First-principles data

(100)-oriented MnPdTe4 surface (C2/m), slab: large by r2SCAN -> r2SCAN-calculated oxygen adsorption energy ΔE_O 1.16 eV, energy of adsorption of OOH (r²SCAN meta-GGA) 4.45 eV, difference in adsorption energy (O minus OOH) at the r2SCAN level -3.29 eV